- BaIBr (Pnma, no. 62): r2SCAN+rVV10 lattice vibrational entropy at 50 K 31.8 J/(mol K), lattice vibrational entropy at 100 K 72.3 J/(mol K), lattice vibrational entropy at 200 K 120.9 J/(mol K), lattice vibrational entropy at 298 K 150.0 J/(mol K), lattice vibrational entropy at 600 K 201.9 J/(mol K), lattice vibrational entropy at 1000 K 240.0 J/(mol K)
- Ni$_{2}$Zn$_{2}$Ge (P$\bar{3}$m1, no. 164), (10$\bar{1}$0)-oriented surface, slab thickness = 13.6 Å: PBEsol+DMFT electronic specific-heat coefficient γ 5.585 mJ/(mol K²)
- PdGaSn (Pnma, no. 62): r²SCAN E_above_hull 108 meV/atom, cohesion energy 3.73 eV per atom, density of states at the Fermi level 0.34 per eV per atom, bare linear specific-heat coefficient γ$_{b}$ 2.43 mJ/(mol K²), calculated density 8.23 g cm⁻³, formation energy with SOC -0.326 eV per atom
- Tl$_{2}$RhF$_{6}$ (Fm$\bar{3}$m, no. 225), -2% uniaxial deformation along [110]: PBEsol+DMFT electronic specific-heat coefficient γ 23.553 mJ/(mol K²)
- Ta$_{4}$AlC$_{2}$S (P$\bar{6}$m2, no. 187): r²SCAN E_above_hull 124 meV/atom, cohesion energy 7.37 eV per atom, density of states at the Fermi level 0.25 per eV per atom, bare linear specific-heat coefficient γ$_{b}$ 4.72 mJ/(mol K²), calculated density 12 g cm⁻³, formation energy with SOC -0.669 eV per atom
- NbTa$_{2}$W$_{5}$ (Pm, no. 6): PBEsol+DMFT electronic specific-heat coefficient γ 9.744 mJ/(mol K²)
- C40 VSi$_{2}$: PBEsol+DMFT electronic specific-heat coefficient γ 6.885 mJ/(mol K²) [observed: Sommerfeld coefficient 6.06 mJ/(mol K²) (low-temperature specific heat)]
- SrCu$_{2}$Si$_{2}$ (Fmmm, no. 69): GGA-PBEsol direction-averaged CLTE at room temperature 13.18 ×10⁻⁶ K⁻¹, Gruneisen gamma at room temperature 1.636, heat capacity C$_{p}$ at room temperature 118.25 J/(mol K), 298.15 K entropy 152.30 J/(mol K)
- Co$_{4}$Cu$_{5}$Ni (P2/m, no. 10): PBEsol+DMFT electronic specific-heat coefficient γ 161.0 mJ/(mol K²)
- Pt2O2(SeO3) (Cmcm): PET-MAD, harmonic, on a structure that the potential relaxed and DFT didn't upper-to-lower edge frequency ratio of the lowest phonon band gap (machine-learning potential, 1 if no gap) 1.02, zero-point vibrational energy (ZPVE) from a machine-learning interatomic potential 68.9 meV/atom, S$_{vib}$ (298 K, MLIP) 160.8 J/(mol K)
- V$_{2}$CAs$_{2}$ (R$\bar{3}$m, no. 166), sheet, 1L: PBEsol+DMFT electronic specific-heat coefficient γ 9.615 mJ/(mol K²)
- Sc$_{2}$MgPt (P4/mmm, no. 123): r²SCAN E_above_hull 79 meV/atom, cohesion energy 4.57 eV per atom, density of states at the Fermi level 0.54 per eV per atom, bare linear specific-heat coefficient γ$_{b}$ 5.12 mJ/(mol K²), calculated density 6.36 g cm⁻³, formation energy with SOC -0.697 eV per atom
- Sr$_{4}$SnBi (P4/mmm, no. 123): r²SCAN E_above_hull 43 meV/atom, cohesion energy 2.94 eV per atom, density of states at the Fermi level 0.42 per eV per atom, bare linear specific-heat coefficient γ$_{b}$ 5.94 mJ/(mol K²), calculated density 4.43 g cm⁻³, formation energy with SOC -0.805 eV per atom
- LiGeS (P$\bar{3}$m1, no. 164): r²SCAN E_above_hull 57 meV/atom, cohesion energy 3.66 eV per atom, density of states at the Fermi level 0.004 per eV per atom, bare linear specific-heat coefficient γ$_{b}$ 0.024 mJ/(mol K²), calculated density 3.06 g cm⁻³
- Ba$_{5}$(AsO$_{4}$)$_{3}$Cl (P6$_{3}$/m, no. 176): r²SCAN C$_{V}$ at 50 K 130 J/(mol K), C$_{V}$ at 100 K 248 J/(mol K), C$_{V}$ at 200 K 359 J/(mol K), C$_{V}$ at 298 K 418 J/(mol K), C$_{V}$ at 600 K 487 J/(mol K), C$_{V}$ at 1000 K 510 J/(mol K)
- Co$_{4}$Ni$_{2}$Ir$_{3}$ (C2/m, no. 12): r²SCAN E_above_hull 59 meV/atom, cohesion energy 5.47 eV per atom, density of states at the Fermi level 1.00 per eV per atom, bare linear specific-heat coefficient γ$_{b}$ 21.24 mJ/(mol K²), calculated density 14.19 g cm⁻³, formation energy with SOC 0.037 eV per atom
- FeInPb (Ima2): PBEsol+DMFT electronic specific-heat coefficient γ 46.95 mJ/(mol K²)
- LaRu$_{2}$GeP (I4mm, no. 107): r²SCAN E_above_hull 0.0 meV/atom, cohesion energy 5.73 eV per atom, density of states at the Fermi level 0.46 per eV per atom, bare linear specific-heat coefficient γ$_{b}$ 5.45 mJ/(mol K²), calculated density 8.23 g cm⁻³
- BiMnO(AsO$_{4}$) (P$\bar{1}$, no. 2): r2SCAN+U lattice vibrational entropy at 50 K 17.6 J/(mol K), lattice vibrational entropy at 100 K 53.6 J/(mol K), lattice vibrational entropy at 200 K 124.0 J/(mol K), lattice vibrational entropy at 298 K 180.0 J/(mol K), lattice vibrational entropy at 600 K 299.2 J/(mol K), lattice vibrational entropy at 1000 K 396.8 J/(mol K)
- MnAgZn$_{2}$ (Fm$\bar{3}$m, no. 225): r²SCAN E_above_hull 47 meV/atom, cohesion energy 2.29 eV per atom, density of states at the Fermi level 0.33 per eV per atom, bare linear specific-heat coefficient γ$_{b}$ 3.08 mJ/(mol K²), calculated density 8.17 g cm⁻³
- MnAl$_{7}$Nb$_{8}$O$_{31}$F (Pm, no. 6), element: F: a learned potential, harmonic, on a structure that the potential relaxed and DFT didn't upper-to-lower edge frequency ratio of the lowest phonon band gap (machine-learning potential, 1 if no gap) 1, zero-point vibrational energy (ZPVE) from a machine-learning interatomic potential 79.5 meV/atom, S$_{vib}$ (298 K, MLIP) 739 J/(mol K), centroid of the F partial VDOS from a machine-learned force field (MLFF) 293 cm⁻¹, MLIP-predicted per-axis RMS thermal displacement of F atoms at 298 K 0.155 angstrom
- Ti$_{3}$Mn$_{2}$C (R32, no. 155), double counting: fixed, bands: pbesol, kelvin: 600: PBEsol+DMFT at 600 K with a fixed double counting magnetic-ion PDOS normalized to the total DOS at the poorer DMFT gap edge (0 when the gap is absent or determined by a wide band) 0.00 %, electronic heat capacity coefficient by DMFT 31.8 mJ/(mol K²)
- La3IrAl3Ge2 (P-62m): r²SCAN E_above_hull 50 meV/atom, cohesion energy 5.03 eV per atom, density of states at the Fermi level 0.27 per eV per atom, bare linear specific-heat coefficient γ$_{b}$ 5.76 mJ/(mol K²), calculated density 6.83 g cm⁻³, formation energy with SOC -0.872 eV per atom
- Na$_{3}$Ce$_{2}$Cl$_{8}$ (C2/m, no. 12): r2SCAN+U E_above_hull 79 meV/atom, density of states at the Fermi level 0.72 per eV per atom, bare linear specific-heat coefficient γ$_{b}$ 22.2 mJ/(mol K²), calculated density 2.84 g cm⁻³
- ScVO4 (Cmcm): r²SCAN lattice vibrational entropy at 50 K 4.8 J/(mol K), lattice vibrational entropy at 100 K 22.8 J/(mol K), lattice vibrational entropy at 200 K 67.2 J/(mol K), lattice vibrational entropy at 298 K 105.6 J/(mol K), lattice vibrational entropy at 600 K 192.0 J/(mol K), lattice vibrational entropy at 1000 K 264.0 J/(mol K)
- Ti$_{4}$NO (I4$_{1}$md, no. 109): PBEsol+DMFT electronic specific-heat coefficient γ 8.424 mJ/(mol K²)
- chalcopyrite CuGaS2 (I-42d): r²SCAN C$_{V}$ at 50 K 24.0 J/(mol K), C$_{V}$ at 100 K 50.8 J/(mol K), C$_{V}$ at 200 K 79.6 J/(mol K), C$_{V}$ at 298 K 89.6 J/(mol K), C$_{V}$ at 600 K 97.2 J/(mol K), C$_{V}$ at 1000 K 98.8 J/(mol K) [observed: heat capacity 89.2 J/(mol K) (single crystal)]
- ScZr$_{5}$ (Amm2, no. 38): r²SCAN E_above_hull 21 meV/atom, cohesion energy 5.41 eV per atom, density of states at the Fermi level 0.70 per eV per atom, bare linear specific-heat coefficient γ$_{b}$ 9.84 mJ/(mol K²), calculated density 5.88 g cm⁻³
- TmScRh$_{2}$Te$_{2}$ (P$\bar{4}$m2, no. 115), element: Te: PBEsol, harmonic, at constant volume harmonic lattice specific heat at 298 K computed with the PBEsol functional 142.8 J/(mol K)
- MgTi$_{5}$O$_{11}$ (Cmc2$_{1}$, no. 36): r2SCAN, harmonic, at constant volume C$_{V}$(298 K) from r2SCAN harmonic phonons 313 J/(mol K)
- melt-quenched amorphous Si$_{0.54}$B$_{0.31}$P$_{0.15}$O$_{1.92}$: r2SCAN+rVV10 (remark: a learned potential made the glass) vibrational entropy at room temperature 1.66 k_B per atom, zero-point vibrational energy (ZPVE) 112 meV/atom
- VFe$_{5}$Pt$_{6}$ (Cmmm, no. 65): r²SCAN E_above_hull 0.0 meV/atom, cohesion energy 5.59 eV per atom, density of states at the Fermi level 0.52 per eV per atom, bare linear specific-heat coefficient γ$_{b}$ 14.5 mJ/(mol K²), calculated density 14.87 g cm⁻³, formation energy with SOC -0.404 eV per atom